DFT results

Crystal; Symmetry; System; Method; Remark; Zero-phonon line for electron capture in charge state +2 [eV]
Gd2S3-type Y₂O₃; #62; S_O defect, direct coordinates 0.03 0.25 0.39, Wyckoff symbol 4c; r2SCAN with HSE06 band edges; further charges may be stable; 2.64